Gd3CdAlS7 (space group P63), (10-10) surface, ending in half a plane of Cd over S, from the bulk band edges by DFT (r2SCAN) → valence band maximum below the vacuum level 5.5 eV